* Mg2SbAsTe4Br2 (space group Cm, no. 8): DFT (PBEsol) cell volume 597.6 Å³, number of atoms in the cell 20
* In2Rh (space group I4/mcm, no. 140): hybrid DFT (HSE06) cell volume 241.7 Å³, number of formula units Z 4, volume per atom 20.14 Å³
* CaMg30CrO32 (space group P4/mmm): r²SCAN+U volume of the conventional unit cell 608.0 Å³, number of atoms in the cell 64, volume per atom 9.500 Å³
* TlCs2Cl5 (space group I4mm, no. 107): hybrid DFT (HSE06) unit cell volume (16 atoms) 617.2 Å³, volume per atom 38.58 Å³
* Pt2Pd2SiGe (space group P4mm): DFT (PBEsol) unit-cell volume 91.12 Å³, number of formula units Z 1, volume per atom 15.19 Å³
* B1 tin carbide: rev-vdW-DF2 unit cell volume (Z = 4) 109.7 Å³
* Ag2MgGeO4 (space group I-4, no. 82): DFT (PBEsol) cell volume V (16 atoms) 217.7 Å³
* AcGaO3 (space group Pm-3m): hybrid DFT (HSE06) unit cell volume 60.85 Å³, number of formula units Z 1, volume per atom 12.17 Å³